Compound  Symmetry  Case  Functional  Remark  Unpaired electrons outside 4f shells (charge +3)  Unpaired electrons outside 4f shells (charge +2)  Unpaired electrons outside 4f shells (charge +1)  Unpaired electrons outside 4f shells (charge 0)
TmMoO4F  C2/m  Mo_Tm center  r²SCAN with HSE06 band edges  further charges may be stable  0.00  1  2  3